First-principles data

1. LaScSi3 (lanthanum scandium silicide) in Cmcm: r2SCAN meta-GGA intrinsic resistivity at 300 K 38.5 μΩ cm
2. Ra(H2S)(SH)2 in Pmc21: r2SCAN+rVV10 m*h,a 2.4 m₀, hole effective mass along [010] 3.9 m₀, hole effective mass along c 8.4 m₀
3. C14 WBe2 in P6_3/mmc: r2SCAN meta-GGA N_5d(EF) of W in states/(eV·W atom) 0.51
4. Ca2AlF7 (calcium aluminum fluoride) in Pnma: HSE06 hybrid DFT ε∞ 2.01, refractive index n 1.42, linear birefringence 0.017, reflectance R (hν < Eg) 0.030, clamped-ion polarisability 7.65 Å³ per formula unit
5. intermetallic Mg5Ag2Ga2 in C2/m: r2SCAN meta-GGA elastic shear modulus 26.1 GPa, Young's modulus E 67.6 GPa, Poisson coefficient 0.30, volumetric mass density 4.55 g/cc, K 54.5 GPa, universal elastic anisotropy index 1.1
6. CrMnB (chromium manganese boride) in Fddd: r2SCAN meta-GGA theoretical band gap 0.00 eV
7. vanadium disilicide (VSi2) in Fddd: r2SCAN meta-GGA E_form -0.44 eV/atom; vs measured: VSi2 (hexagonal, P6222): formation enthalpy -125.6 kJ/mol
8. Mo3N2 in R-3c: DFT (PBEsol) N(E) within ~0.2 eV of EF 0.553 states/eV per atom, Voigt–Reuss–Hill shear modulus 158.9 GPa, E_VRH 412.4 GPa, elastic stiffness c11 561.5 GPa, elastic stiffness c12 204.0 GPa, elastic stiffness c13 249.0 GPa
9. amorphous Si62B27Ca11 oxynitride with 19% N: r2SCAN+rVV10 (remark: a learned potential made the glass) constant-volume specific heat (harmonic approximation, 500 K) 1.00 J/(g K), constant-volume specific heat (harmonic approximation, 600 K) 1.07 J/(g K)
10. In3GaO6 in Ia-3, Ga on In's site: DD-RSH-CAM (2+/0) charge transition level above the VBM 1.55 eV, (2+/0) charge transition level below the CBM 2.27 eV
11. LaCo2Si (lanthanum cobalt silicide) in P6_3/mmc: r2SCAN meta-GGA saturation magnetic polarisation Js 0.44 T, spin polarisation at the Fermi level -48 %
12. C6H10FNO4 in P-1: r2SCAN+rVV10 E_form -0.59 eV/atom
13. intermetallic TiPtPd2 in Cmcm: SOGGA11 theoretical band gap 0.00 eV
14. PaUO4 (protactinium uranium oxide) in I4_1/amd: r2SCAN+U modulus of the Pa atomic spin moment with SO coupling 0.29 Bohr magnetons, modulus of the U atomic spin moment with SO coupling 2.03 Bohr magnetons, total spin magnetic moment with spin-orbit coupling 2.80 μB per formula unit
15. YPt2GaSi (yttrium platinum gallium silicide) in P4/nmm, (1 0 0) face, 4.1 Å film: BEEF-vdW N(E) within ~0.2 eV of EF 0.570 states/eV per atom
16. intermetallic Ti2Au6In in C2/m: r2SCAN meta-GGA unscreened free-carrier plasma energy ħω_p 2.87 eV, lowest unscreened intraband plasma energy over electric-field directions 2.47 eV, first (lowest) plasmon energy 11.24 eV, solar absorptance of an opaque sample 44 %, daylight transmission at 10 nm thickness 18 %, spectral width of the hyperbolic regime 0.00 eV